compound & symmetry & theory & theoretical smallest direct gap [eV] \\
\hline
CuFeF6 & R-3 & HSE06 & 3.21 \\